DFT results

Q: What does PET-MAD-S 1.6 (machine-learned potential) give for C1 In2 S1 (P3m1)?
A: The formation energy is 0.1 eV/atom.

Task: estimate the r2SCAN+rVV10 result for Ba1 O1 S2 Si1 (Ama2).
Answer: formation energy -2.2 eV/atom

Q: What does r2SCAN give for Ge1 Nb2 Ru3 Si1 (R3m) (spin polarisation off)?
A: The formation energy is -0.5 eV/atom.

Q: What does PBEsol give for Ac1 La1 Pt2 Si2 (P-6m2)?
A: The formation energy is -1.1 eV/atom.

Q: What does r2SCAN give for B1 Sc1 Si1 (P-6m2)?
A: The formation energy is -0.7 eV/atom.

Task: estimate the r2SCAN result for C4 Rh1 Sc3 (Immm).
Answer: formation energy -0.6 eV/atom

Q: What does r2SCAN give for BaLu2ZnO5 (Imm2)?
A: The formation energy is -3.1 eV/atom.

Q: What does r2SCAN give for Li1 Na1 O6 Ta2 (R3)?
A: The formation energy is -2.9 eV/atom.

Q: What does r2SCAN give for Co1 K2 O2 (Ibam)?
A: The formation energy is -1.3 eV/atom.

Q: What does r2SCAN give for Cu2Ge4SiSe7 (Imm2)?
A: The formation energy is -0.2 eV/atom.

Q: What does HSE06+D3 give for Cs2LaBiSe4 (R-3m)?
A: The formation energy is -1.5 eV/atom.

Task: estimate the r2SCAN+rVV10 result for Rb2Hg3S4 (Ibam).
Answer: formation energy -0.7 eV/atom

Q: What does r2SCAN give for B2 Gd1 Pt3 (P6/mmm)?
A: The formation energy is -0.6 eV/atom.

Q: What does PBE give for ZrSi2 (Pnma)?
A: The formation energy is -0.6 eV/atom.
Measurements on ZrSi2 (orthorhombic, Cmcm) find a formation enthalpy of -159.4 kJ/mol (298 K).

Q: What does r2SCAN give for RuTa2N2 (I4/mmm)?
A: The formation energy is -0.9 eV/atom.

Task: estimate the r2SCAN+rVV10 result for I1 Lu1 Te1 (Cmcm).
Answer: formation energy -1.5 eV/atom